Calculated properties

According to hybrid DFT (HSE06), Al on Si's site next to interstitial O in 4H-SiC (P63mc) has a pair binding energy (energy cost of separating the pair) for Al_Si⁰ + O_i⁺ → (Al_Si-O_i)⁺ of 1.40 eV, a pair binding energy (energy cost of separating the pair) for Al_Si⁻ + O_i⁺ → (Al_Si-O_i)⁰ of 1.25 eV, a pair binding energy (energy cost of separating the pair) for Al_Si⁻ + O_i⁰ → (Al_Si-O_i)⁻ of 0.19 eV and a pair binding energy (energy cost of separating the pair) for Al_Si⁻ + O_i²⁻ → (Al_Si-O_i)³⁻ of -0.69 eV.
At the PBE0 level, the Ge_Al–La_Al complex in alpha-Al2O3 (remark: some electrons of Ge_Al–La_Al(-3) may be the host's own; some electrons of Ge_Al(-3) may be the host's own) shows a pair binding energy (energy cost of separating the pair) for Ge_Al³⁻ + La_Al⁰ → (Ge_Al-La_Al)³⁻ of 0.94 eV.
According to DFT (r2SCAN), C on O's site next to Cl on O's site in monoclinic ZrO2 (P21/c) (remark: a level of C_O–Cl_O may be missing) has a pair binding energy (energy cost of separating the pair) for C_O³⁺ + Cl_O⁺ → (C_O-Cl_O)⁴⁺ of -0.16 eV, a pair binding energy (energy cost of separating the pair) for C_O²⁺ + Cl_O⁺ → (C_O-Cl_O)³⁺ of 0.22 eV, a pair binding energy (energy cost of separating the pair) for C_O²⁻ + Cl_O⁺ → (C_O-Cl_O)⁻ of 0.55 eV and a pair binding energy (energy cost of separating the pair) for C_O²⁻ + Cl_O⁰ → (C_O-Cl_O)²⁻ of 0.35 eV.
According to PBE0, Ca on Hf's site next to Sn on Hf's site in monoclinic HfO2 (P21/c) (remark: the host may rearrange around Ca_Hf–Sn_Hf(0); the host may rearrange around Ca_Hf(0)) has a pair binding energy (energy cost of separating the pair) for Ca_Hf⁰ + Sn_Hf⁰ → (Ca_Hf-Sn_Hf)⁰ of 0.33 eV.
At the hybrid DFT (HSE06) level, the Be_Ga–O_As complex in ZB GaAs (remark: the host may rearrange around Be_Ga–O_As(-2); the host may rearrange around O_As(-1)) shows a pair binding energy (energy cost of separating the pair) for Be_Ga⁻ + O_As⁻ → (Be_Ga-O_As)²⁻ of 0.19 eV.
At the hybrid DFT (HSE06) level, the Ge_La–N_O complex in hexagonal La2O3 (#164) shows a pair binding energy (energy cost of separating the pair) for Ge_La⁺ + N_O⁻ → (Ge_La-N_O)⁰ of 1.03 eV.
According to DFT (r2SCAN), F on O's site next to Mg on In's site in bixbyite In2O3 (Ia-3) has a pair binding energy (energy cost of separating the pair) for F_O⁺ + Mg_In⁻ → (F_O-Mg_In)⁰ of 0.68 eV.
At the PBE0 level, the V_Si–H_i complex in quartz (SiO2) (#154) (remark: v_Si(-3) may not be converged) shows a pair binding energy (energy cost of separating the pair) for V_Si³⁻ + H_i⁺ → (V_Si-H_i)²⁻ of 5.62 eV.
At the hybrid DFT (HSE06) level, the F_i–F_i complex in wurtzite GaN (#186) (remark: the host may rearrange around F_i–F_i(+1); F_i can rearrange into a lower defect) shows a pair binding energy (energy cost of separating the pair) for Fermi level in the middle of the gap of 0.83 eV.
At the hybrid DFT (HSE06) level, Te on Si's site next to Zn on Si's site in diamond cubic Si (Fd-3m) shows a pair binding energy (energy cost of separating the pair) for Te_Si²⁺ + Zn_Si⁻ → (Te_Si-Zn_Si)⁺ of 1.77 eV and a pair binding energy (energy cost of separating the pair) for Te_Si²⁺ + Zn_Si²⁻ → (Te_Si-Zn_Si)⁰ of 2.36 eV.
At the PBE0 level, the C_O–Ge_Ga complex in beta-Ga2O3 (remark: C_O–Ge_Ga(+5) may not be converged; the host may rearrange around C_O–Ge_Ga(+5)) shows a pair binding energy (energy cost of separating the pair) for C_O⁴⁺ + Ge_Ga⁺ → (C_O-Ge_Ga)⁵⁺ of -1.61 eV.
According to hybrid DFT (HSE06), the Si_B–V_N complex in c-BN (remark: v_N can rearrange into a lower defect) has a pair binding energy (energy cost of separating the pair) for Fermi level at the valence band maximum of -0.61 eV, a pair binding energy (energy cost of separating the pair) for Fermi level in the middle of the gap of 0.85 eV, a pair binding energy (energy cost of separating the pair) for Fermi level at the conduction band minimum of 7.35 eV and a pair binding energy (energy cost of separating the pair) for neutral pair from neutral constituents of 5.47 eV.
At the DFT (r2SCAN) level, the Y_Sn–Y_Sn complex in tetragonal SnO shows a pair binding energy (energy cost of separating the pair) for Y_Sn⁺ + Y_Sn⁺ → (Y_Sn-Y_Sn)²⁺ of 0.14 eV.
According to hybrid DFT (HSE06), the P_Te–P_Te complex in zincblende CdTe (#216) (remark: the host may rearrange around P_Te–P_Te(0)) has a pair binding energy (energy cost of separating the pair) for neutral pair from neutral constituents of 0.64 eV.
According to hybrid DFT (HSE06), the Ge_Al–Hf_Al complex in wurtzite AlN (#186) has a pair binding energy (energy cost of separating the pair) for Ge_Al⁺ + Hf_Al⁺ → (Ge_Al-Hf_Al)²⁺ of -0.56 eV, a pair binding energy (energy cost of separating the pair) for Ge_Al⁻ + Hf_Al⁺ → (Ge_Al-Hf_Al)⁰ of 1.15 eV, a pair binding energy (energy cost of separating the pair) for Ge_Al⁻ + Hf_Al⁰ → (Ge_Al-Hf_Al)⁻ of 1.37 eV and a pair binding energy (energy cost of separating the pair) for Ge_Al⁻ + Hf_Al⁻ → (Ge_Al-Hf_Al)²⁻ of 1.46 eV.
According to DFT (r2SCAN), Al on Si's site next to B on Si's site in HfSiO4 (I41/amd) (remark: Al_Si–B_Si can rearrange into a lower defect) has a pair binding energy (energy cost of separating the pair) for Al_Si⁻ + B_Si⁺ → (Al_Si-B_Si)⁰ of 0.30 eV, a pair binding energy (energy cost of separating the pair) for Al_Si⁻ + B_Si⁰ → (Al_Si-B_Si)⁻ of 0.01 eV and a pair binding energy (energy cost of separating the pair) for Al_Si⁻ + B_Si⁻ → (Al_Si-B_Si)²⁻ of -0.26 eV.